DFT results

GGA-PBEsol run on tetragonal Cr3MoO12 (#99) finished: unit cell volume (16 atoms) = 221.3 Å³, volume per atom = 13.83 Å³
r²SCAN run on monoclinic Na2InCrSe4 (#10) finished: volume of the unit cell = 179.8 Å³, number of formula units Z = 1, volume per atom = 22.48 Å³
GGA-PBE run on monoclinic Ga2GeSiO7 (#8) finished: unit-cell volume = 252.4 Å³, number of formula units Z = 2
r2SCAN+rVV10 run on triclinic Co3Cr4(PO4)6 (#2) finished: unit cell volume = 394.1 Å³, number of formula units Z = 1